Simulation summary

Compound  Space group  Theory  Result
WMoNb₂O₁₀  P4̄m2  CHGNet 0.3.0 (machine-learned potential)  G_Hill 7.96 GPa; VRH Young's modulus 22.53 GPa; highest phonon frequency at q = 0 for the cell used in the calculation 942.5 cm^-1; ΔH_mix relative to NbMoO₅ (P4/nmm) and NbWO₅ (P4/nmm) -3.790 meV atom⁻¹; Hill-averaged Poisson ratio 0.416
GaOsNbMg  F4̄3m  PET-MAD-S 1.6+D3(BJ) (machine-learned potential)  G_Hill 84.37 GPa; VRH Young's modulus 221.3 GPa; C11 265.1 GPa; C12 161.0 GPa; C44 116.6 GPa; Hill-averaged Poisson ratio 0.311
Mg2HgZnS4  R3m  PET-OMat-S (machine-learned potential)  G_Hill 20.49 GPa; VRH Young's modulus 54.78 GPa; C11 87.17 GPa; C12 40.06 GPa; C13 37.31 GPa; C33 100.3 GPa
Mo₂Ta₃CN₄  P3m1  PET-OMat-S (machine-learned potential)  G_Hill 201.3 GPa; VRH Young's modulus 505.7 GPa; C11 610.2 GPa; C12 202.7 GPa; C13 189.4 GPa; C33 731.9 GPa
Sn₄Co₂Rh₂SrBa  Imma  PET-OMat-S (machine-learned potential)  G_Hill 28.29 GPa; VRH Young's modulus 75.36 GPa; highest phonon frequency at q = 0 for the cell used in the calculation 200.1 cm^-1; ΔH_mix relative to BaRhCoSn₂ (P4/nmm) and SrRhCoSn₂ (P4/nmm) 3.118 meV atom⁻¹; Hill-averaged Poisson ratio 0.332; longitudinal acoustic velocity (polycrystalline average) 3.840 km/s
NbTiK₂O₆  Fm3̄m  MACE-MPA-0 (machine-learned potential)  G_Hill 85.74 GPa; VRH Young's modulus 216.9 GPa; C11 299.8 GPa; C12 80.85 GPa; C44 72.77 GPa; Hill-averaged Poisson ratio 0.265
Al₄Zn₄Ag₃  P1̄  PET-OMAD-S (machine-learned potential)  G_Hill 18.92 GPa; VRH Young's modulus 53.02 GPa; Hill-averaged Poisson ratio 0.401; longitudinal acoustic velocity (polycrystalline average) 4.116 km/s; transverse elastic wave velocity in the polycrystal 1.673 km/s; Debye temperature from elastic constants 226.3 K
Cs2KHS2O8  C2/m  DFT (PBEsol)  G_Hill 9.20 GPa; VRH Young's modulus 23.75 GPa; Hill-averaged Poisson ratio 0.291; longitudinal acoustic velocity (polycrystalline average) 2.987 km/s; transverse elastic wave velocity in the polycrystal 1.622 km/s